Simulation summary

Crystal & Symmetry & Method & Remark & Result \\
\hline
Ni$_2$MoO$_5$ & P-1, #2 & r²SCAN+U & - & cell volume V (Z = 2) 180.2 Å³ \\
ordered Mg$_{0.5}$Zn$_{0.5}$SnO$_3$ & R3, #146 & DFT-LDA & - & conventional cell volume (hexagonal axes) 332.0 Å³; number of atoms in the cell 30; volume per atom 11.07 Å³ \\
NaLiNi(PO$_4$)F & P2$_1$/c, #14 & r²SCAN+U & - & unit cell volume (Z = 4) 379.8 Å³ \\
PTaO$_4$ & Cmmm, #65 & r²SCAN & doubtful: it relaxed to a cell whose proportions differ from the given one's by over 8% & cell volume V (12 atoms) 114.1 Å³ \\
Sn$_2$Te$_3$ & R-3m, #166 & r²SCAN+rVV10 & - & cell volume (hexagonal axes) 475.2 Å³; number of atoms in the cell 15 \\
zinc-blende BP & F-43m, #216 & PBEsol+D3(BJ) & - & volume of the unit cell 90.42 Å³; number of formula units Z 4 \\
ordered Mg$_{0.25}$Zn$_{0.75}$S$_{0.75}$Te$_{0.25}$ & P3m1, #156 & GGA-PBEsol & - & cell volume 177.1 Å³; number of atoms in the cell 8; volume per atom 22.14 Å³ \\
Rb$_2$CuHgF$_6$ & I4/mmm, #139 & r²SCAN & - & unit cell volume (Z = 2) 326.6 Å³; volume per atom 16.33 Å³ \\
Ta$_2$GeSi$_3$ & P4mm, #99 & r²SCAN & - & volume of the unit cell 89.35 Å³; number of formula units Z 1; volume per atom 14.89 Å³ \\
Cs$_8$(N$_3$)$_7$(OH) & Pmm2, #25 & r²SCAN & - & volume of the unit cell (Z = 1) 689.4 Å³; volume per atom 22.24 Å³ \\
GdW2BeB5 & P63/mmc & r²SCAN & - & volume of the unit cell 177.7 Å³; number of formula units Z 2 \\
Ga2Te5 & P4/mcc & r²SCAN+rVV10 & - & conventional cell volume (Z = 2) 453.3 Å³ \\